| compound | symmetry | method | result |
|---|---|---|---|
| MgCdZn2O4 | Amm2 | r²SCAN | unit-cell volume 215.8 Å³; number of formula units Z 2 |
| orthorhombic Ga2Sn2S5 | Pna21 | BEEF-vdW | unit-cell volume 920.9 Å³; number of atoms in the cell 36 |
| rhombohedral SrCdAsI | R-3m | LDA | unit-cell volume (hexagonal axes) 729.6 Å³; number of formula units Z 6 |
| trigonal Li2ZrF6 (lithium hexafluorozirconate) | P-31m | rVV10 | unit-cell volume (Z = 1) 100.7 Å³ |
| tetragonal HfSnSi2O8 | I-4m2 | MACE-MPA-0 (machine-learned potential) | unit-cell volume 263.7 Å³; number of atoms in the cell 24; volume per atom 10.99 Å³ |
| cubic TaPtTl | F-43m | GGA-PBEsol | unit-cell volume (12 atoms) 243.5 Å³ |
| orthorhombic PdSiS | Pca21 | MACE-MPA-0 (machine-learned potential) | unit-cell volume 201.8 Å³; number of atoms in the cell 12 |
| tetragonal Lu2CH2 | I-4m2 | GGA-PBEsol | unit-cell volume (10 atoms) 192.9 Å³ |
| tetragonal BeAg2SnSe4 | I-4 | GGA-PBEsol | unit-cell volume 380.8 Å³; number of atoms in the cell 16 |
| tetragonal LiCu3 | I4/mmm | GGA-PBEsol | unit-cell volume (Z = 2) 91.20 Å³ |
| tetragonal YPt2Ag | P4/mmm | r²SCAN | unit-cell volume 71.48 Å³; number of atoms in the cell 4; volume per atom 17.87 Å³ |
| monoclinic CdSbO2F | P21/m | HSE06+D3(BJ) | unit-cell volume 150.6 Å³; number of formula units Z 2 |
| Co4CdInGe4 | C2/m | GGA-PBEsol | unit-cell volume 295.8 Å³; number of atoms in the cell 20; volume per atom 14.79 Å³ |
| hexagonal Ta3AlB8 | P6/mmm | MS-B86bl | unit-cell volume (12 atoms) 108.9 Å³ |
| tetragonal Pb2Mo2NO5 | P4/mmm | HSE | unit-cell volume 125.3 Å³; number of formula units Z 1 |
| trigonal SnGe2Te3 | P3m1 | LDA | unit-cell volume (Z = 1) 163.9 Å³ |
| Hf3MnRuAlO | F-43m | r²SCAN | unit-cell volume 1719 Å³; number of formula units Z 16; volume per atom 15.35 Å³ |
| trigonal BaAl2Ti2O8 | P-3 | r²SCAN | unit-cell volume (13 atoms) 212.7 Å³; volume per atom 16.36 Å³ |
| Pa2H2Te3 | Immm | r²SCAN | unit-cell volume 321.4 Å³; number of atoms in the cell 14 |
| hexagonal ScHBrI | P63mc | PET-MAD-S 1.6+D3(BJ) (machine-learned potential) | unit-cell volume (Z = 2) 170.0 Å³; volume per atom 21.25 Å³ |
| wurtzite aluminum arsenide | - | GFN1-xTB (tight binding) | unit-cell volume 86.72 Å³; number of formula units Z 2 |
| tetragonal V6Zn2N | P4/mmm | SevenNet-0 (machine-learned potential) | unit-cell volume 113.8 Å³; number of atoms in the cell 9 |
| hexagonal LiBaSb | P63/mmc | r²SCAN | unit-cell volume (Z = 2) 192.8 Å³ |
| NbMo3B4 | Amm2 | r²SCAN | unit-cell volume 169.0 Å³; number of atoms in the cell 16 |